r2SCAN predicts that Mn2Sn (I4/mmm, no. 139) (remark: doubtful) has a volume of the conventional unit cell of 102.4 Å³, a number of atoms in the cell of 6 and a volume per atom of 17.06 Å³. r2SCAN gives YRu6P4 (P-6m2, no. 187) a volume of the unit cell of 153.2 Å³ and a number of atoms in the cell of 11. PBEsol predicts that wurtzite BeSe (P63mc) has a unit cell volume of 67.76 Å³ and a number of formula units Z of 2. r2SCAN predicts that HfPtZnGa4 (P4/mmm, no. 123) has a unit cell volume (7 atoms) of 117.9 Å³ and a volume per atom of 16.84 Å³. PBEsol gives Mg3Y3CuSi2 (P-62m, no. 189) a volume of the unit cell of 185.7 Å³ and a number of atoms in the cell of 9. r2SCAN gives SrRuIn4 (Pmma, no. 51) a cell volume V (12 atoms) of 292.3 Å³. PET-OMat-S (machine-learned potential) gives C38-type manganese aluminum germanide a unit cell volume (6 atoms) of 89.16 Å³. PBEsol gives B20 cobalt monogermanide (P2_13, no. 198) a cell volume V of 95.34 Å³ and a number of formula units Z of 4.